First-principles data

According to HSE06+D3(BJ), Au2BrI in P-421m (remark: doubtful: it relaxed to a cell whose proportions differ from the given one's by over 8%) has a unit cell volume (8 atoms) of 231.3 Å³.
According to MACE-MPA-0 (machine-learned potential), MgHg₄Se₂Te₃ in R3m, rhombohedral has a volume of the conventional unit cell (hexagonal axes) of 1025 Å³ and a number of formula units Z of 3.
According to GGA-PBEsol, AgTeSe₂ in I4/mmm, tetragonal has a volume of the unit cell of 179.6 Å³, a number of formula units Z of 2 and a volume per atom of 22.45 Å³.
According to DFT-LDA, GeSb₂Te₄ in R-3m, rhombohedral has a volume of the unit cell (hexagonal axes, 21 atoms) of 608.5 Å³ and a volume per atom of 28.98 Å³.
At the r2SCAN meta-GGA level, La₆Rh₃C in P2₁/c, monoclinic shows a cell volume V of 537.4 Å³ and a number of formula units Z of 2.
According to r2SCAN meta-GGA, RaGa₂H₆ in R3m, rhombohedral has a cell volume V (hexagonal axes) of 477.8 Å³ and a number of atoms in the cell of 27.
According to optB86b-vdW, Ba₃Sc₂O₇ in I4/mmm, tetragonal has a conventional cell volume of 374.8 Å³, a number of atoms in the cell of 24 and a volume per atom of 15.62 Å³.
According to PET-OMat-S (machine-learned potential), RuWO₅ in Amm2, orthorhombic has a conventional cell volume of 187.4 Å³ and a number of atoms in the cell of 14.